First-principles data

| formula | symmetry | case | functional | remark | E_surf [J m⁻²] |
|---|---|---|---|---|---|
| ilmenite LiNbO3 | - | (10-14) surface, outermost layer O, subsurface 2 O | r²SCAN | - | 0.58 |
| BaCu2Si | P63/mmc | (11-20) surface, 10.3 Å film | HSE | doubtful: it includes the strain energy of another functional's geometry | 0.78 |
| YTa3O9 | P21/m, #11 | (10-2) surface | r²SCAN | - | 0.91 |
| MgZnRhO4 | Imma, #74 | (011) surface, outermost layer half a plane of Rh, subsurface Zn | r²SCAN | - | 2.14 |
| α-Cr2O3 | - | (10-11) surface, outermost layer O, subsurface Cr, O and Cr | r2SCAN+U | - | 2.65 |
| Ca2Ir3Al9 | Cmcm, #63 | (100) surface, outermost layer CaIrAl2, subsurface Al | r²SCAN | - | 1.54 |
| Mg2TaN3 | Cmc21, #36 | (100) surface, outermost layer Mg, subsurface N | r²SCAN | - | 1.33 |
| MnCuAs | Pnma | (210) surface, ending in As over Mn | r²SCAN | - | 0.67 |
| Rb3AsS3 | P213, #198 | (100) surface | r²SCAN | - | 0.21 |
| ScZr4N5 | I4/m, #87 | (110) surface, thickness t = 20.3 Å | PET-MAD-S 1.6 (machine-learned potential) | - | 2.41 |
| Au3Ge5P6 | I-43m, #217 | (111) surface | r2SCAN+rVV10 | may be polar | 0.99 |
| Ta2Co3Si | P63/mmc, #194 | (10-10) surface | r²SCAN | - | 2.83 |
| Cu6I5Br | P3m1, #156 | (01-12) surface | r2SCAN+rVV10 | - | 0.20 |
| Lu2CuAl3 | R-3m, #166 | (11-20) surface | r²SCAN | - | 1.65 |
| BaNiGe2 | R-3m, #166 | (11-20) surface, thickness t = 14.2 Å | HSE | doubtful: it includes the strain energy of another functional's geometry | 0.73 |
| half-Heusler TiNiSn | - | (210) surface, spin-paired calculation | r2SCAN+rVV10 | - | 2.39 |
| Ba2Al2S5 | C2/c | (110) surface, ending in BaAl over 2 S | r2SCAN+rVV10 | - | 0.76 |
| LiTiTa3N5 | C2/m, #12 | (150) surface | r²SCAN | - | 2.29 |
| Li3NbTe4 | P-43m, #215 | (110) surface | r²SCAN | perhaps lowered by a distortion | 0.21 |
| ZrTa2Si2 | P4/mbm, #127 | (101) surface, thickness t = 9.3 Å | HSE | doubtful: it includes the strain energy of another functional's geometry | 2.81 |
| Ba2CrOsO6 | Fm-3m | (211) surface | r²SCAN | - | 1.33 |
| Fe2CoRh | P4/mmm, #123 | (101) surface | r²SCAN | - | 2.53 |
| Ta5Mo | C2/m | (100) surface, 4.9 Å film | GGA-PBEsol | - | 2.86 |
| cubic Laves phase CaPd2 | - | (110) surface, outermost layer half a plane of Pd, subsurface CaPd | r²SCAN | - | 1.31 |